Computed values

1. AuCu3-type YIn3: PET-OMAD-S (machine-learned potential) unit cell volume (Z = 1) 95.01 Å³
2. rhombohedral TiW6Al [R-3m]: DFT-LDA cell volume (hexagonal axes) 364.7 Å³, number of atoms in the cell 24
3. orthorhombic LiMnHfSe4 [Imma]: r2SCAN meta-GGA unit cell volume (28 atoms) 650.4 Å³, volume per atom 23.23 Å³
4. monoclinic RuCo3Si8 [C2/m]: PET-OMat-S (machine-learned potential) unit cell volume (Z = 2) 325.7 Å³
5. alpha-Ga4GeO8: GFN1-xTB (tight binding) unit cell volume (26 atoms) 299.5 Å³
6. cubic Pt3Al [Pm-3m]: revPBE unit cell volume 60.71 Å³, number of atoms in the cell 4
7. Nb4WMo2Bi [Pmmm]: r2SCAN meta-GGA cell volume V (8 atoms) 142.4 Å³
8. cubic SrMoSe3 [Pm-3m]: AM05 unit cell volume (5 atoms) 121.9 Å³, volume per atom 24.38 Å³
9. orthorhombic La3As2S [Immm]: PET-OMat-S (machine-learned potential) conventional cell volume (Z = 2) 339.5 Å³, volume per atom 28.29 Å³
10. BiSc4Te3 [I4/mmm]: r2SCAN meta-GGA cell volume V 414.2 Å³, number of atoms in the cell 16
11. Hf2CSn MAX phase [P63/mmc]: PW91 cell volume (8 atoms) 141.0 Å³
12. Zr4VN5 [R-3m]: DFT (PBEsol) unit cell volume (hexagonal axes, 30 atoms) 333.4 Å³, volume per atom 11.11 Å³
13. orthorhombic La2Ni9Sb [Cmmm]: r2SCAN meta-GGA volume of the conventional unit cell (24 atoms) 356.2 Å³
14. FePdAl2 [P4/mmm]: DFT-LDA volume of the conventional unit cell (Z = 1) 49.41 Å³
15. monoclinic Rb3Y2(AsO4)3 [C2/c]: r2SCAN meta-GGA volume of the conventional unit cell 1378 Å³, number of formula units Z 4, volume per atom 17.23 Å³
16. alpha-dibismuth trimolybdenum dodecaoxide: MS2 volume of the unit cell (68 atoms) 952.0 Å³
17. LiZn [Fd-3m]: r2SCAN meta-GGA unit cell volume (16 atoms) 227.2 Å³
18. tetragonal manganese germanium diarsenide [I-42d]: RPBE cell volume 392.5 Å³, number of formula units Z 4
19. MgScCuZn [F-43m]: SevenNet-l3i5 (machine-learned potential) unit cell volume 271.7 Å³, number of formula units Z 4
20. monoclinic Cd3Zn17O20 [Pm]: HSE06 hybrid DFT unit-cell volume 500.4 Å³, number of formula units Z 1, volume per atom 12.51 Å³
21. tetragonal LaCuAuGa2 [I-4m2]: vdW-DF-cx volume of the conventional unit cell (10 atoms) 195.8 Å³, volume per atom 19.58 Å³
22. trigonal Fe3Co3Ni2Pd [P31m]: DFT (PBEsol) cell volume (Z = 1) 101.0 Å³
23. hexagonal Nb4InAlC2 [P-6m2]: BEEF-vdW unit cell volume 122.7 Å³, number of formula units Z 1
24. orthorhombic KZnNpS3 [Cmcm]: r2SCAN+rVV10 unit cell volume 603.4 Å³, number of formula units Z 4
25. orthorhombic Sr6SiGeO2 [Imm2]: DFT (PBEsol) unit-cell volume 498.4 Å³, number of atoms in the cell 20
26. cubic HfSn3Se8 [Pm-3m]: DFT (PBEsol) unit cell volume (12 atoms) 298.9 Å³, volume per atom 24.91 Å³
27. D022 Mn3Ge: r2SCAN meta-GGA unit cell volume 102.7 Å³, number of formula units Z 2, volume per atom 12.84 Å³
28. rhombohedral TiTaC2 [R3m]: PET-MAD-S 1.6 (machine-learned potential) unit cell volume (hexagonal axes, Z = 3) 162.8 Å³
29. rhombohedral In4P3Sb [R3m]: DFT (PBEsol) unit cell volume (hexagonal axes) 661.0 Å³, number of formula units Z 3
30. Bi2Cu2O5 [C2/c]: r2SCAN+rVV10 unit cell volume 481.0 Å³, number of atoms in the cell 36
31. trigonal MnNbI6 [P-31m]: rev-vdW-DF2 cell volume V (8 atoms) 280.0 Å³
32. trigonal PbZnSe2 [P3m1]: optB86b-vdW volume of the conventional unit cell 119.0 Å³, number of formula units Z 1